Task: estimate the HSE result for TiV5 [C2/m] (remark: doubtful: it relaxed to a cell whose proportions differ from the given one's by over 8%).
Answer: V/N 14 Å^3/atom

Q: What does r²SCAN give for L10 InMg?
A: The ΔSC is 0.10 meV, the London penetration length is 25 nm, the coherence length ξ is 2100 nm, the renormalized Sommerfeld coefficient γ0(1 + λep) is 2.6 mJ/(K² mol of formula units), the N_↑(EF) + N_↓(EF) is 0.36 per eV per atom and the free-carrier plasma frequency is 9.6 eV.

Q: What does GGA-PBEsol give for Ba2Sc2O5 [P4/mmm]?
A: The single-crystal elastic constant C33 is 161.4 GPa, the single-crystal elastic constant C44 is 51.96 GPa and the VRH Poisson's ratio is 0.321.

Task: estimate the WC result for Pd2Cl5F3 [Cm, monoclinic] (-2.4% equibiaxial strain in (001)).
Answer: V/N 18 Å^3/atom

Q: What does PET-OMAD-S (machine-learned potential) give for NbLuGe4 [Amm2, orthorhombic]?
A: The formation energy per atom is -0.5 eV atom⁻¹.

Task: estimate the r²SCAN result for Sn2Ga3FeSc3 [P-62m, hexagonal].
Answer: plasma frequency 1.07 eV, Fermi velocity vF (rms) 2.75 ×10⁵ m/s, figure of merit ρ0λ 132 ×10⁻¹⁶ Ω m², plasma frequency along the direction where it is lowest 1.05 eV, maximum plasma frequency 1.08 eV and resistivity scaling figure of merit ρλ for the best axis 129 ×10⁻¹⁶ Ω m²

Q: What does r²SCAN give for AlZn6AgSr2 [C2/m, monoclinic]?
A: The V/N is 22 Å^3/atom.

Task: estimate the r²SCAN+U result for Pb3Fe2(PO4)4 [P21/c].
Answer: b-axis hole mass mh,b 5.5 m_0, hole effective mass at 11° from the normal to the ab plane 6.1 m_0 and hole effective mass at 11 degrees from the crystallographic a direction 14 m_0

Task: estimate the r²SCAN+rVV10 result for carbon dioxide-I.
Answer: electron band mass 0.71 m_0

Q: What does r²SCAN give for HfLa3N4 [Cmmm, orthorhombic]?
A: The dNN(Hf–N) is 2.26 Å and the dNN(La–N) is 2.55 Å.

Task: estimate the r²SCAN with HSE06's shift result for melt-quenched amorphous S-As-Ge (19 at.% As and 9 at.% Ge, balance S) (remark: a learned potential made the glass).
Answer: index of refraction at 1550 nm 2.230

Task: estimate the r²SCAN+rVV10 result for CuAu-ordered copper aluminum diselenide [P-4m2, tetragonal].
Answer: phonon free energy Fph(50 K) 31 meV per atom, phonon free energy Fph(100 K) 26 meV per atom, phonon free energy Fph(200 K) 5 meV per atom, phonon free energy Fph(298 K) -27 meV per atom, phonon free energy Fph(600 K) -168 meV per atom and phonon free energy Fph(1000 K) -414 meV per atom